{"formula": "amorphous Al82Si18 oxide", "xc": "r2SCAN+rVV10", "remark": "a learned potential made the glass; this method failed its lab check; its conductivities tend to be low", "AF thermal conductivity at 100 K [W m⁻¹ K⁻¹]": 0.532, "AF thermal conductivity at 150 K [W m⁻¹ K⁻¹]": 0.839, "AF thermal conductivity at 200 K [W m⁻¹ K⁻¹]": 1.08, "AF thermal conductivity at 250 K [W m⁻¹ K⁻¹]": 1.25, "AF thermal conductivity at 400 K [W m⁻¹ K⁻¹]": 1.55, "AF thermal conductivity at 500 K [W m⁻¹ K⁻¹]": 1.65}
{"formula": "La3AlTe6", "sg": "Cmc21", "xc": "r2SCAN+rVV10", "hole mass along the a-axis [m_e]": 0.35, "c-axis hole mass m_h,c [m_e]": 1.2, "effective mass of holes in the b direction [m_e]": 4.3}
{"formula": "LaGaOSe2", "sg": "Pca2_1, orthorhombic", "xc": "hybrid DFT (HSE06)", "calculated largest energy gap near the Fermi level [eV]": 2.617, "calculated occupied-unoccupied gap [eV]": 2.617}
{"formula": "Tm5NiPb3", "sg": "P6_3/mcm, hexagonal", "xc": "DFT (r2SCAN)", "bulk modulus [GPa]": 67}
{"formula": "defect chalcopyrite CdGa2S4", "sg": "I-4, tetragonal", "xc": "DFT (r2SCAN)", "specific heat c_v at 298 K [kJ/(kg K)]": 0.412}
{"formula": "V3BC3", "sg": "Imm2, orthorhombic", "xc": "PET-OMat-S (machine-learned potential)", "formation energy per atom [eV/atom]": -0.1}
{"formula": "CsRbBi2", "sg": "P2_12_12_1, orthorhombic", "xc": "r2SCAN, harmonic", "min. optical phonon freq. at Γ (DFT-r2SCAN, neg. if imag.) [cm⁻¹]": 17, "r2SCAN maximum zone-center phonon frequency without the nonanalytic correction [cm⁻¹]": 107, "minimum r2SCAN phonon frequency at cell-doubling zone-boundary points (negative if imaginary) [cm⁻¹]": 11, "most negative vibrational frequency with the r2SCAN meta-GGA (0 if all frequencies are real) [cm⁻¹]": 0, "r²SCAN maximum phonon frequency ω_max [cm⁻¹]": 110, "mean phonon wavenumber at the r²SCAN level [cm⁻¹]": 58}
{"formula": "C", "sg": "Fd-3m, cubic", "xc": "dielectric-dependent hybrid r2SCAN", "calculated band-gap energy [eV]": 5.6, "measured": "band gap 5.5 eV (diamond, 298 K)"}
{"formula": "(10-1)-oriented BaYAgO3 surface", "sg": "P2_1/m, monoclinic", "case": "outermost layer O, subsurface YO, from the bulk band edges", "xc": "DFT (r2SCAN)", "surface ionisation energy [eV]": 4.2}
{"formula": "Pd3Au2B", "sg": "Immm, orthorhombic", "xc": "DFT (r2SCAN)", "DOS at E_F [per eV per atom]": 0.30}
{"formula": "V3W2Si3", "sg": "Ibam, orthorhombic", "xc": "DFT (r2SCAN)", "worst-axis resistivity scaling figure of merit ρ_0 × λ [×10⁻¹⁶ Ω m²]": 22.9}
{"formula": "P63/mmc V2AlC(0001) on Pm-3m Sr3BiN(110)", "xc": "r2SCAN+rVV10", "remark": "this method failed a lab check: work of separation", "interfacial work of separation [J/m^2]": 0.99}
{"formula": "cubic perovskite BaMoO3", "xc": "DFT (r2SCAN)", "lattice constant a [Å]": 4.039, "volumetric mass density [g/cc]": 7.090, "average nearest-neighbor distance ⟨d_NN⟩ [Å]": 2.187, "measured": "a = 4.04 Å (perovskite type), density 7.08 g/cm³ (cubic perovskite, theoretical density)"}
{"formula": "face-centered cubic Au(100)/orthorhombic K2PtS2(011) interface, fit 2", "xc": "r2SCAN+rVV10 with HSE06 band edges", "remark": "this method failed a lab check: a barrier's change between two metals on one substrate", "electron injection barrier [eV]": 1.20, "hole injection barrier [eV]": 1.20}
{"formula": "PtN2O2", "sg": "R-3m", "case": "+2.4% uniaxial strain along [1-100]", "xc": "r2SCAN+D3(BJ)", "remark": "doubtful: two programs disagree under rev-vdW-DF2", "unit-cell parameter c [Å]": 23.32}
{"formula": "chalcopyrite CuAlTe2", "case": "under uniaxial strain of -2.25% in the [001] direction, other dimensions fixed", "xc": "GLLB-SC", "calculated band-gap energy [eV]": 2.5, "measured": "unstrained CuAlTe2 (chalcopyrite, I-42d): band gap 2.06 eV (300 K)"}